Calculated properties

1. B2 ScPt (Pm-3m): GGA-PBE unit cell volume 36.04 Å³, number of formula units Z 1